First-principles data

We ran r2SCAN on an O$_{6}$Ti$_{2}$Zr(110) slab (#60) (on: cation) (remark: with the H2O split) and found that its E$_{ad}$ of H$_{2}$O on a metal(loid) cation is -1.61 eV and its CO adsorption energy minus H$_{2}$O adsorption energy on a metal/metalloid cation is 1.01 eV.